formula	space group	functional	result
YAlGe	P-62m, #189	PET-OMat-S (machine-learned potential)	cell volume (9 atoms) 185.7 Å³; volume per atom 20.63 Å³
Ta2NbMo13	P4/mmm, #123	MACE-MPA-0 (machine-learned potential)	cell volume 258.1 Å³; number of atoms in the cell 16
RuIr7	Fm-3m, #225	GFN1-xTB (tight binding)	unit cell volume (32 atoms) 481.5 Å³
YBi7W2Te2O24	P1, #1	r2SCAN+U	unit cell volume (Z = 1) 477.0 Å³
Ba3ZrTi2O9	P4mm, #99	PBEsol	conventional cell volume (Z = 1) 200.1 Å³; volume per atom 13.34 Å³
YScB4	Immm, #71	r²SCAN	conventional cell volume (Z = 2) 133.8 Å³; volume per atom 11.15 Å³
Ta2SiB2	Pmmn, #59	r2SCAN+rVV10	unit cell volume 113.9 Å³; number of formula units Z 2
Sc2WO6	P42/mnm	r²SCAN	conventional cell volume 211.0 Å³; number of formula units Z 2